compound, symmetry, functional, result
BaMnP₂S₈, P3̄, r2SCAN meta-GGA, hole effective mass mh* in the (001) plane 1.1 m_e; c-axis hole effective mass 2.6 m_e
NaAg₂InCl₆, R3, r²SCAN+rVV10, hole effective mass mh* in the (001) plane 4.5 m_e; c-axis hole effective mass 3.9 m_e
Hg₂CdGeF₆, C2/m, r²SCAN+rVV10, m*h (∥ [101]) 1.5 m_e; hole mass along the b-axis 3.1 m_e; hole mass 21° off the c-axis 18 m_e
Na₂Mn(SeO₄)₂·2H₂O, P2₁/c, r²SCAN+U, hole mass along the b-axis 33 m_e
Li₂GeSe₃, Cc, r2SCAN meta-GGA, hole mass 11° off the c-axis 0.38 m_e; mh* (11° from a*) 2.4 m_e; hole mass along the b-axis 5.0 m_e
FrAm(SeO₄)₂, P1̄, r2SCAN meta-GGA, hole mass along the b-axis 3.9 m_e
BaCa(OH)2Cl2, P3m1, r2SCAN meta-GGA, hole effective mass mh* in the (001) plane 13 m_e; c-axis hole effective mass 7.1 m_e
K₃Na₃ScBr₈, R3̄m, r²SCAN+rVV10, hole effective mass mh* in the (001) plane 13 m_e